Calculated properties

HfTi3Ni2 (Cmcm)
functional: DFT (r2SCAN)
Ni–Ni nearest-neighbor distance: 2.49 Å
nearest-neighbour bond length d(Ti–Ni): 2.55 Å
nearest-neighbour bond length d(Hf–Ni): 2.75 Å